LiInP2O7 (space group P2_1) | HSE06 | static dielectric constant 6.0
Lu2O2Se (space group P-3m1) | PBEsol | static dielectric constant 14.2
MoSnO4 (space group P2_13), -1.5% biaxial strain in the (001) plane | PBEsol | static dielectric constant 19.6
Rb2NaMnF6 (space group I4/mmm) | r2SCAN+U and HSE06 | static dielectric constant 6.0